DFT results

Compound & Space group & Functional & Remark & Result \\
\hline
monoclinic strontium magnesium fluoride & P2$_{1}$, #4 & BLYP & - & conventional cell volume (Z = 12) 1022 Å³ \\
C12H34N2Nd2O26P4 & P-1 & r²SCAN+rVV10 & - & conventional cell volume (Z = 1) 752.8 Å³ \\
hexagonal AlBN$_{2}$ & P$\bar{6}$m2, #187 & optB88-vdW & - & conventional cell volume (4 atoms) 45.10 Å³ \\
rhombohedral BaSr$_{3}$In$_{6}$Ga$_{2}$Ge$_{15}$ & R3, #146 & DFT (r2SCAN) & - & conventional cell volume (hexagonal axes) 4180 Å³; number of formula units Z 6; volume per atom 25.80 Å³ \\
Heusler Ni2ZrGa & Fm-3m & DFT (PBE) & - & conventional cell volume 229.0 Å³; number of atoms in the cell 16 \\
rhombohedral EuCa$_{6}$ & R$\bar{3}$, #148 & MACE-MPA-0 (machine-learned potential) & - & conventional cell volume (hexagonal axes, 21 atoms) 885.7 Å³; volume per atom 42.18 Å³ \\
rhombohedral CaZnAsI & R3m, #160 & PET-MAD-S 1.6+D3(BJ) (machine-learned potential) & doubtful: it relaxed to a cell whose proportions differ from the given one's by over 8% & conventional cell volume (hexagonal axes, Z = 3) 329.1 Å³ \\
cubic perovskite cesium tin bromide & - & DFT (PBE) & - & conventional cell volume (5 atoms) 206.2 Å³ \\
AlAsO4 & I41md & DFT (r2SCAN) & - & conventional cell volume 215.3 Å³; number of atoms in the cell 24 \\
rhombohedral Zr$_{4}$C$_{3}$O & R$\bar{3}$m, #166 & SevenNet-0 (machine-learned potential) & - & conventional cell volume (hexagonal axes, 24 atoms) 310.3 Å³ \\
reidite (zirconium silicate) & I4$_{1}$/a, #88 & rigid-ion Morse (force field) & - & conventional cell volume 238.4 Å³; number of formula units Z 4; volume per atom 9.935 Å³ \\
HgZnSeTe & R3m & r²SCAN+D3(BJ) & - & conventional cell volume (hexagonal axes) 341.9 Å³; number of atoms in the cell 12 \\
rhombohedral Sc$_{8}$GeSe$_{4}$S$_{3}$ & R$\bar{3}$m, #166 & DFT (r2SCAN) & - & conventional cell volume (hexagonal axes) 934.1 Å³; number of atoms in the cell 48; volume per atom 19.46 Å³ \\
YbNi4P2 & P42/mnm & DFT (r2SCAN) & - & conventional cell volume (Z = 2) 175.5 Å³ \\
orthorhombic Ba$_{4}$B$_{11}$O$_{20}$F & Cmc2$_{1}$, #36 & DFT (PBEsol) & - & conventional cell volume (144 atoms) 1737 Å³; volume per atom 12.06 Å³ \\
tetragonal Ni$_{4}$InSn$_{2}$Sb & I4/mmm, #139 & MACE-MPA-0 (machine-learned potential) & - & conventional cell volume (16 atoms) 293.7 Å³ \\